ZrWN2 [P-3m1]
functional: PET-OMat-S (machine-learned potential)
cell volume V (Z = 1): 44.72 Å³

cubic cesium lead fluoride
functional: LDA
unit-cell volume (Z = 1): 105.0 Å³

hcp rhenium
functional: r²SCAN
volume of the conventional unit cell: 29.40 Å³
number of atoms in the cell: 2

ThNi [Cmcm]
functional: r²SCAN
volume of the conventional unit cell (8 atoms): 173.1 Å³